| Formula | Space group | Case | Theory | Remark | Surface energy [J/m2] |
|---|---|---|---|---|---|
| GaMgF₅(001) surface | C2/c, monoclinic | - | r²SCAN | - | 0.41 |
| BiBa₄S₂(130) surface | Cmcm, orthorhombic | - | r²SCAN | - | 0.37 |
| rock salt cerium monoxide(001) surface | - | 12.3 Å film | HSE03 | doubtful: it includes the strain energy of another functional's geometry | 1.13 |
| Bi₂AuMg₆(101̄0) surface | P6̄2m, hexagonal | 6.6 Å film | SCAN+rVV10 | doubtful: it includes the strain energy of another functional's geometry | 0.66 |
| Li2HoYTe4 | P3m1 | (01-12) surface | r2SCAN+rVV10 | may be polar | 0.53 |
| hexagonal epsilon-niobium nitride(101̄0) surface | - | - | r²SCAN | - | 1.40 |
| ordered Bi₂Se₂.₅S₀.₅(100) surface | P2₁/m, monoclinic | - | r2SCAN+rVV10 | - | 0.25 |
| Al₅Zr₂Ge(001) surface | Cmmm, orthorhombic | - | GGA-PBEsol | - | 1.70 |
| GaZn₂Ti(101) surface | P4/mmm, tetragonal | - | r²SCAN | - | 1.85 |
| TiHgCu₂S₄(100) surface | P4̄2m, tetragonal | - | r²SCAN | - | 0.44 |
| Sb₂S₃ (antimony sulfide) | Pnma, orthorhombic | (101)-oriented surface | r2SCAN+rVV10 | - | 0.29 |
| L21 SnFeRu₂(111) surface | - | top layer a half-occupied layer of Fe, then Ru | r²SCAN | - | 2.48 |
| antiperovskite SnCa₃O(210) surface | - | - | r²SCAN | - | 1.09 |
| CaSrSi(102) surface | Pnma, orthorhombic | - | r2SCAN+rVV10 | - | 0.88 |
| pyrochlore Ru₂In₂O₇(331) surface | - | - | r²SCAN | may be polar | 1.47 |
| W₂N₃ (ditungsten trinitride) | P6₃/mcm, hexagonal | (112̄4)-oriented surface | r²SCAN | - | 2.48 |